PtHfSi (space group F4̄3m, cubic) | rSCAN | volume of the conventional unit cell (12 atoms) 222.8 Å³